Computed values

Crystal & Space group & Theory & Remark & Result \\
\hline
cubic Al$_3$Hf$_3$C & Fd-3m, cubic & r2SCAN meta-GGA & - & unit cell volume 1835 Å³; number of atoms in the cell 112 \\
orthorhombic Cd$_3$Te$_2$Se & Cmc2$_1$, orthorhombic & DFT (PBEsol) & - & unit cell volume 768.9 Å³; number of atoms in the cell 24 \\
trigonal Al$_2$CuNi & P3m1, trigonal & EAM (force field) & doubtful: it relaxed to a cell whose proportions differ from the given one's by over 8% & unit cell volume (4 atoms) 56.34 Å³ \\
rhombohedral Mo$_3$Se$_2$I$_2$ & R3, rhombohedral & r2SCAN meta-GGA & - & unit cell volume (hexagonal axes) 1063 Å³; number of atoms in the cell 42 \\
cubic zirconium(IV) oxide & - & r2SCAN meta-GGA & - & unit cell volume 131.8 Å³; number of formula units Z 4; volume per atom 10.99 Å³ \\
Ca4LaIn5 & P4/mmm & r2SCAN meta-GGA & - & unit cell volume (Z = 1) 288.1 Å³ \\
tetragonal VBaLiS$_4$ & P4/nbm, tetragonal & DFT (PBE) & - & unit cell volume (Z = 2) 387.7 Å³ \\
hexagonal Y$_3$SiN$_4$F & P6$_3$mc, hexagonal & r2SCAN meta-GGA & - & unit cell volume (Z = 2) 243.2 Å³ \\
cubic Zn$_3$AgK$_4$F$_{12}$ & Im-3m, cubic & r2SCAN meta-GGA & - & unit cell volume (Z = 2) 562.0 Å³; volume per atom 14.05 Å³ \\
Pd2CuSn2 & C2/m & MACE-MPA-0 (machine-learned potential) & - & unit cell volume 188.9 Å³; number of formula units Z 2; volume per atom 18.89 Å³ \\
cubic elemental selenium & Pm-3m, cubic & DFT-LDA & - & unit cell volume 21.35 Å³; number of atoms in the cell 1 \\
tetragonal Zr$_8$ON$_4$ & P-4m2, tetragonal & r2SCAN meta-GGA & - & unit cell volume (13 atoms) 193.7 Å³ \\
Mo8CrW & P-1 & r2SCAN meta-GGA & - & unit cell volume 152.8 Å³; number of atoms in the cell 10; volume per atom 15.28 Å³ \\
fluoroperovskite CaTlF$_3$ & - & DFT-LDA & - & unit cell volume (Z = 1) 82.02 Å³ \\
ThGeSiN₄ & I4̄ & r2SCAN meta-GGA & - & unit cell volume 188.3 Å³; number of formula units Z 2 \\
monoclinic niobium oxydiiodide & C2, monoclinic & r²SCAN+rVV10 & - & unit cell volume (Z = 4) 434.1 Å³; volume per atom 27.13 Å³ \\
La3Rh2Au4 & C2/m & r2SCAN meta-GGA & - & unit cell volume 418.1 Å³; number of formula units Z 2; volume per atom 23.23 Å³ \\
BaAu3Ga2 & P6/mmm & HSE06 hybrid DFT & - & unit cell volume (Z = 1) 131.0 Å³ \\
CH4N2Te & P21212 & rVV10 & - & unit cell volume 223.7 Å³; number of atoms in the cell 16 \\
orthorhombic dilanthanum triselenide & Fddd, orthorhombic & PET-OMAD-S (machine-learned potential) & - & unit cell volume 2759 Å³; number of formula units Z 16; volume per atom 34.49 Å³ \\
LaNbO3 & Pma2 & r2SCAN meta-GGA & - & unit cell volume 283.4 Å³; number of formula units Z 4 \\
Mg2SiO4 & Fd-3m & r²SCAN+D3(BJ) & - & unit cell volume (56 atoms) 518.3 Å³ \\
tetragonal CsB$_4$H & I4/mmm, tetragonal & r²SCAN+rVV10 & - & unit cell volume (Z = 6) 479.9 Å³ \\
monoclinic CrNbHfN$_3$ & C2, monoclinic & PET-OMat-S (machine-learned potential) & - & unit cell volume 127.8 Å³; number of formula units Z 2; volume per atom 10.65 Å³ \\